First-principles data

Calculations on YZnAsO (P4/nmm, tetragonal) with r2SCAN+rVV10 yield a unit-cell volume (Z = 2) of 136.1 Å³.